Task: estimate the TPSS result for a (100)-oriented surface of orthorhombic MgH2OCl2 (Pnma) (13.2-Å-thick slab).
Answer: VBM depth below vacuum 7.33 eV